* orthorhombic Mn1 O4 Pd1 (Cmmm, #65): r2SCAN+U magnetic moment per formula unit 0.00 μB
* tetragonal Co1 F4 Li2 (I4/mmm, #139): r2SCAN+U magnetic moment per formula unit 0.00 μB
* rhombohedral Co1 Ni1 Pd2 (R3m, #160): PBEsol (remark: another spin order may be lower) magnetic moment per formula unit 3.21 μB
* monoclinic Cl4 Cr1 Na2 (P21/c, #14): r2SCAN+U magnetic moment per formula unit 0.00 μB
* Ca2Y3Au4 (I4/mmm): r2SCAN+rVV10 magnetic moment per formula unit 0.00 μB
* rhombohedral Mg1 Pb1 Pd2 Tl2 (R3m, #160): r2SCAN magnetic moment per formula unit 0.00 μB
* trigonal Ba1 Bi2 Sb1 (P-3m1, #164): optB86b-vdW magnetic moment per formula unit 0.00 μB
* tetragonal Cr1 Mn1 O4 Ti1 (P41, #76): r2SCAN+U magnetic moment per formula unit 3.00 μB
* AlB2-type lutetium diboride (P6/mmm, #191): r2SCAN magnetic moment per formula unit 0.00 μB
* tetragonal N2 Ru1 Sr2 (I4/mmm, #139): r2SCAN+rVV10 magnetic moment per formula unit 0.00 μB
* tetragonal Co1 Nb1 Ti4 (P4/mmm, #123): HSE06 magnetic moment per formula unit 1.12 μB
* HFeS2 (Cmcm): WC (remark: another spin order may be lower) magnetic moment per formula unit 0.71 μB
* monoclinic Ba4 O12 Sr1 U3 (C2, #5): r2SCAN+U magnetic moment per formula unit 4.0 μB
* hexagonal vanadium mononitride (P63/mmc, #194): r2SCAN magnetic moment per formula unit 0.00 μB
* AlPaBr6Cl2 (P1): r2SCAN magnetic moment per formula unit 0.00 μB
* SrCu2S2 (P-3m1): HSE06 magnetic moment per formula unit 0.00 μB